Computed values

crystal, space group, method, saturation magnetisation μ_0M_s [T], spin polarization of the density of states at the Fermi level [%]
RhPtGa, No. 62, r²SCAN, 0.087, -10